Computed values

Task: estimate the DFT (r2SCAN) result for hexagonal LaPd6As4 in P-6m2.
Answer: free-carrier plasma energy without interband screening 3.38 eV, minimum Drude plasma frequency over polarization directions 2.90 eV, lowest plasmon energy ħω_pl 14.68 eV, quasi-static Q_LSPR (−ε1/ε2) at 633 nm 0.16, opaque-surface solar absorptance α_sol 43 % and VLT (10 nm film) 38 %

Q: What does DFT (r2SCAN) give for orthorhombic Cr2NiPt5 in Pbam?
A: The mean Cr Bader volume is 9.5 Å³, the mean Ni Bader volume is 10.5 Å³ and the mean Pt Bader volume is 17.0 Å³.

Q: What does r2SCAN+rVV10 give for a-Sb–Te–Se (33 at.% Sb, 22 at.% Te and 45 at.% Se)?
A: The gravimetric density is 5.375 g cm⁻³, the mean bond length is 2.705 Å and the per-atom formation energy is -0.104 eV atom⁻¹.

Q: What does DFT (r2SCAN) give for rhombohedral Ti3TaCo4 in R-3m?
A: The Ti 3d PDOS at EF (states/eV/Ti atom) is 0.89, the Ta 5d PDOS at EF (states/eV/Ta atom) is 1.14 and the Co 3d PDOS at EF (states/eV/Co atom) is 0.27.